According to DFT (PBE), Heusler LuNi<sub>2</sub>Sn (#225) has a conventional cell volume of 263.4 Å³, a number of formula units Z of 4 and a volume per atom of 16.46 Å³. At the DFT (r2SCAN) level, trigonal Sr<sub>3</sub>SSe<sub>2</sub> (#164) shows a conventional cell volume of 178.4 Å³ and a number of formula units Z of 1.